{"compound": "orthorhombic CaLaGaO4", "space_group": "Pnma", "method": "HSE06, on the structure from r²SCAN, of the electrons alone, at long wavelengths", "HSE06-calculated refractive-index anisotropy Δn": 0.015, "n_HSE06": 1.816}